Simulation summary

| Formula | Space group | System | experimental value | Method | Result |
|---|---|---|---|---|---|
| YHf2Ir3 | P4/mmm, No. 123 | - | - | DFT-r2SCAN | energy above hull (E_hull) 16 meV per atom; cohesive energy 7.34 eV per atom; N(E_F) 0.68 per eV per atom; band value of the electronic specific heat coefficient 9.60 mJ/(mol K²); volumetric mass density 15.43 g cm⁻³; formation energy per atom including spin-orbit coupling -0.969 eV per atom |
| CrMnPtGa | F-43m, No. 216 | - | - | DFT-r2SCAN | energy above hull (E_hull) 45 meV per atom; cohesive energy 4.26 eV per atom; N(E_F) 0.74 per eV per atom; band value of the electronic specific heat coefficient 6.96 mJ/(mol K²); volumetric mass density 10.71 g cm⁻³; formation energy per atom including spin-orbit coupling -0.441 eV per atom |
| MoRh6Zn | P4/mmm | - | - | DFT-r2SCAN | energy above hull (E_hull) 18 meV per atom; cohesive energy 5.20 eV per atom; N(E_F) 0.86 per eV per atom; band value of the electronic specific heat coefficient 16.16 mJ/(mol K²); volumetric mass density 11.66 g cm⁻³ |
| KGeH | P2_1/m, No. 11 | - | - | r2SCAN+rVV10 | vibrational entropy at 50 K 12.6 J/(mol K); vibrational entropy at 100 K 34.5 J/(mol K); vibrational entropy at 200 K 65.1 J/(mol K); vibrational entropy at 298 K 86.1 J/(mol K); vibrational entropy at 600 K 128.4 J/(mol K); vibrational entropy at 1000 K 162.9 J/(mol K) |
| BaMg2PtGa | P4/mmm, No. 123 | - | - | DFT-r2SCAN | energy above hull (E_hull) 83 meV per atom; cohesive energy 3.36 eV per atom; N(E_F) 0.27 per eV per atom; band value of the electronic specific heat coefficient 3.20 mJ/(mol K²); volumetric mass density 5.86 g cm⁻³; formation energy per atom including spin-orbit coupling -0.555 eV per atom |
| Nb6TeS | Pm-3 | 1 + 1 superlattice | - | PBEsol+DMFT | electronic specific heat coefficient 14.448 mJ/(mol K²) |
| ZrTiN2 | P-6m2, No. 187 | - | - | DFT-PBEsol | lowest optical phonon frequency at Γ (imaginary shown as negative) 212.0 cm⁻¹; coefficient of linear expansion at 300 K averaged over the three principal axes 6.231 ppm/°C; CTE perpendicular to c at 300 K 5.782 ppm/°C; linear thermal expansion coefficient parallel to the c axis at 300 K 7.128 ppm/°C; mean Gruneisen parameter ⟨γ⟩ (300 K) 1.725; C_p at 300 K 75.60 J/(mol K) |
| hexagonal NbB2 | - | - | Sommerfeld coefficient = 2.361 mJ/(mol K²) | PBEsol with the coupling to phonons | γ 4.06 mJ/(mol K²) |
| Cr8Co | I4/mmm, No. 139 | (001) plane strained biaxially by +3% | - | PBEsol+DMFT | electronic specific heat coefficient 67.149 mJ/(mol K²) |
| Mo5Fe | Cmmm, No. 65 | - | - | DFT-r2SCAN | energy above hull (E_hull) 99 meV per atom; cohesive energy 5.37 eV per atom; N(E_F) 0.64 per eV per atom; band value of the electronic specific heat coefficient 9.06 mJ/(mol K²); volumetric mass density 9.82 g cm⁻³ |
| A15 V3Al | - | - | - | PBEsol+DMFT | electronic specific heat coefficient 33.176 mJ/(mol K²) |
| CoPt2 | Cmcm, No. 63 | - | - | PBEsol+DMFT | electronic specific heat coefficient 43.65 mJ/(mol K²) |